DFT results

Calculations on Au<sub>2</sub>Ba<sub>8</sub>P in C2/m with r²SCAN yield a volume of 50.3 Å³ per atom.

With r²SCAN, we obtain for Au<sub>6</sub>Ti<sub>2</sub>Hf in C2/m a quadrupole coupling size (Ti) of 8.63 MHz and a highest NQR line (Ti) of 1.74 MHz.

Calculations on RhRb<sub>5</sub>SO<sub>2</sub> in P4/mmm with r²SCAN yield an elastic constant C44 of 7.85 GPa, a largest spin moment on one atom of 1.406 μB, a Poisson's ratio (Hill average) of 0.303, a longitudinal speed of sound in a polycrystal of 3.320 km/s, a transverse speed of sound in a polycrystal of 1.764 km/s and an elastic Debye temperature of 185.6 K.

Calculations on AgPuF₆ in #163 with r²SCAN yield a nearest neighbours (Pu–F) of 2.08 Å and a nearest neighbours (Ag–F) of 2.35 Å.

Calculations on PrSbO<sub>4</sub> in P2<sub>1</sub>/c (at 300 K) with r²SCAN yield a lattice thermal conductivity within one 100 nm grain (a) of 1.8 W/(m K), a lattice thermal conductivity within one 100 nm grain (b) of 3.0 W/(m K) and a lattice thermal conductivity within one 100 nm grain (c) of 3.2 W/(m K).

Calculations on ScAgZnAl in F-43m (+2% biaxial strain in the (001) plane) with r²SCAN yield a lowest optical phonon at the zone centre (negative if imaginary) of 117.7 cm⁻¹.

With HSE06, we obtain for ordered LiSn<sub>0.5</sub>Ge<sub>0.5</sub>S<sub>2</sub> in I-42m a theoretical least direct gap of 2.47 eV and a theoretical band gap with spin-orbit coupling of 2.20 eV.

With isotropic Eliashberg theory in r2SCAN, we obtain for rock-salt TiN in Fm-3m a superconducting temperature by isotropic Eliashberg theory of 11.6 K. Experimentally, it has a superconducting temperature of 4.86 K.

With r²SCAN, we obtain for NbAgS<sub>4</sub> in P1 an elastic constant (C45) of 2.2 GPa, an elastic constant (C46) of -2.5 GPa and an elastic constant (C56) of 0.9 GPa.

With r2SCAN+U, we obtain for VK<sub>2</sub>F<sub>5</sub> in Immm a volume of 16.5 Å³ per atom.

Calculations on RhTi in Cmmm with r²SCAN yield a field gradient Vzz (Ti) of -0.97 ×10²¹ V/m², a field gradient's asymmetry (Ti) of 0.22, a quadrupole coupling size (Ti) of 5.77 MHz, a highest NQR line (Ti) of 1.23 MHz, a field gradient Vzz (Rh) of 2.09 ×10²¹ V/m² and a field gradient's asymmetry (Rh) of 0.96.

With a search for surface states (r2SCAN+rVV10), we obtain for ordered Hg<sub>0.2</sub>Cd<sub>0.8</sub>S in R3m (remark: may differ on a face or cut of like energy) a theoretical reach of empty surface states into the gap of 0.00 eV, a theoretical reach of filled surface states into the gap of 0.00 eV and a theoretical part of the gap that surface states fill of 0.00 eV.